Computed values

GaCo2La2 (R-3m) was studied in r²SCAN+rVV10, where its unit-cell volume (hexagonal axes) equals 367.5 Å³, its number of formula units Z equals 3 and its volume per atom equals 24.50 Å³.
Within r²SCAN+rVV10, ZnEu2Li (P4/mmm) is found to have a unit-cell volume of 112.4 Å³ and a number of atoms in the cell of 4.
SnHfSe4 (C2/m) was studied in PBE+D3(BJ), where its unit-cell volume equals 604.6 Å³ and its number of formula units Z equals 4.
Within r²SCAN+rVV10, zircon-type LuAsO4 is found to have a unit-cell volume of 299.0 Å³ and a number of formula units Z of 4.